DFT results

formula, space group, method, average distance from Ag to its 3 nearest neighbors [angstrom]
Ca4Ag3AuP4, Imm2, r²SCAN, 2.488